{"compound": "tetragonal Sr2BiNiO6", "space_group": "I4/m, tetragonal", "method": "r2SCAN+U", "vibrational Helmholtz free energy at 50 K [meV/atom]": 53, "vibrational Helmholtz free energy at 100 K [meV/atom]": 51, "vibrational Helmholtz free energy at 200 K [meV/atom]": 39, "vibrational Helmholtz free energy at 298 K [meV/atom]": 18, "vibrational Helmholtz free energy at 600 K [meV/atom]": -84, "vibrational Helmholtz free energy at 1000 K [meV/atom]": -276}
{"compound": "LaIr2Ge2", "space_group": "P4/nmm", "method": "r2SCAN", "vibrational Helmholtz free energy at 50 K [meV/atom]": 26, "vibrational Helmholtz free energy at 100 K [meV/atom]": 21, "vibrational Helmholtz free energy at 200 K [meV/atom]": -2, "vibrational Helmholtz free energy at 298 K [meV/atom]": -35, "vibrational Helmholtz free energy at 600 K [meV/atom]": -182, "vibrational Helmholtz free energy at 1000 K [meV/atom]": -436}